Q: What does r2SCAN+rVV10 with HSE06 band edges give for N_P in barium tin phosphide Ba3SnP3 [No. 14] (site 4e at 0.34 0.03 0.08, in the growth that favours it most) (remark: further charges may be stable)?
A: The defect formation energy at mid-gap is 1.88 eV.

Task: estimate the r2SCAN+rVV10 with HSE06 band edges result for N on S's site in Ba4SeS3 [Cmmm] (site 2d at 0 0 0.5, in the growth that favours it most).
Answer: defect formation energy at mid-gap 1.53 eV

Task: estimate the r2SCAN with HSE06 band edges result for Mg on Li's site in Cs2LiAl3F12 [R-3m] (in the growth that favours it most).
Answer: defect formation energy at mid-gap -2.39 eV

Q: What does r2SCAN with HSE06 band edges give for Cu_Zn in zinc sulfide ZnS [No. 156] (site 1b at 1/3 2/3 0.75, in the growth that favours it most) (remark: further charges may be stable)?
A: The defect formation energy at mid-gap is 0.06 eV.

Task: estimate the r2SCAN with HSE06 band edges result for Ag_i in α-AgGaO2 (in equilibrium with the phases into which the crystal would decompose).
Answer: defect formation energy at mid-gap 3.27 eV

Task: estimate the r2SCAN with HSE06 band edges result for Ga on Sn's site in Ta2FePtSn2 [I-42d] (in the growth that favours it most).
Answer: defect formation energy at mid-gap 0.56 eV

Task: estimate the r2SCAN with HSE06 band edges result for H_i in pyrite-type CdS2 (in the growth that favours it most).
Answer: defect formation energy at mid-gap 0.97 eV

Task: estimate the r2SCAN+rVV10 with HSE06 band edges result for As_Se in δ-GaSe (site 2b at 1/3 2/3 0.61, in the growth that favours it most).
Answer: defect formation energy at mid-gap 0.47 eV

Q: What does r2SCAN with HSE06 band edges give for Li_Zn in InPSZn [No. 160] (in the growth that favours it most)?
A: The defect formation energy at mid-gap is 0.11 eV.

Task: estimate the r2SCAN with HSE06 band edges result for N_O in O4SiTi [No. 216] (in the growth that favours it most).
Answer: defect formation energy at mid-gap 2.67 eV

Q: What does r2SCAN with HSE06 band edges give for Sm_Y in O7S3Si2Y4 [No. 141] (site 16h at 0 0.01 0.34, in the growth that favours it most)?
A: The defect formation energy at mid-gap is 0.03 eV.

Task: estimate the r2SCAN+rVV10 with HSE06 band edges result for Sn_Zr in zirconium tin sulfide ZrSnS3 [No. 62] (in the growth that favours it most).
Answer: defect formation energy at mid-gap 0.33 eV

Q: What does r2SCAN+rVV10 with HSE06 band edges give for Si_P in GaPSiSr2 [No. 11] (in the growth that favours it most) (remark: further charges may be stable)?
A: The defect formation energy at mid-gap is 1.03 eV.

Task: estimate the r2SCAN+rVV10 with HSE06 band edges result for O on Sb's site in Ca6Sb2AsP [P21/c] (in the growth that favours it most).
Answer: defect formation energy at mid-gap 2.02 eV

Task: estimate the r2SCAN with HSE06 band edges result for H_i in AgBS2 [No. 161] (in the growth that favours it most).
Answer: defect formation energy at mid-gap 1.18 eV

Task: estimate the r2SCAN with HSE06 band edges result for F on S's site in Cu2CdSiSe3S [Cm] (in the growth that favours it most).
Answer: defect formation energy at mid-gap 1.52 eV

Task: estimate the r2SCAN with HSE06 band edges result for V_Ga in GaMg2N4P [No. 31] (in the growth that favours it most).
Answer: defect formation energy at mid-gap 5.41 eV

Task: estimate the r2SCAN with HSE06 band edges result for C_O in B2Ba4N4O [No. 64] (in the growth that favours it most).
Answer: defect formation energy at mid-gap 3.41 eV

Q: What does r2SCAN with HSE06 band edges give for V_Hg in Cu2HgS2SiTe2 [No. 5] (in the growth that favours it most) (remark: further charges may be stable)?
A: The defect formation energy at mid-gap is 0.58 eV.

Q: What does r2SCAN+rVV10 with HSE06 band edges give for Li_Sr in strontium magnesium antimonide SrMg2Sb2 [No. 164] (in the growth that favours it most)?
A: The defect formation energy at mid-gap is 0.33 eV.

Task: estimate the r2SCAN+rVV10 with HSE06 band edges result for K_Sn in potassium protactinium tin sulfide K3PaSn2S6 [No. 12] (in the growth that favours it most).
Answer: defect formation energy at mid-gap -0.27 eV

Q: What does r2SCAN with HSE06 band edges give for Mg_Cu in CuGeS7Y3 [No. 173] (in the growth that favours it most)?
A: The defect formation energy at mid-gap is 0.98 eV.

Task: estimate the r2SCAN with HSE06 band edges result for Zr_Y in strontium yttrium silver sulfide Sr2YAg5S6 [No. 12] (in the growth that favours it most) (remark: further charges may be stable).
Answer: defect formation energy at mid-gap 0.78 eV

Task: estimate the r2SCAN with HSE06 band edges result for Eu_Zn in magnesium zinc sulfide Mg2ZnS3 [No. 9] (in the growth that favours it most).
Answer: defect formation energy at mid-gap 1.44 eV